Computed values

monoclinic Ba2Mg2P3 in C2/m, p-type transport; HSE06 with spin–orbit coupling; maximum power factor per unit relaxation time (PF/τ) at 300 K 6.5 ×10¹⁰ W/(m K² s); maximum power factor per unit relaxation time (PF/τ) at 600 K 11 ×10¹⁰ W/(m K² s); maximum power factor per unit relaxation time (PF/τ) at 900 K 13 ×10¹⁰ W/(m K² s)